Simulation summary

We ran r2SCAN meta-GGA on Pd3Pt2Zn3 (space group Immm) and found that its conventional cell volume (16 atoms) is 230.9 Å³.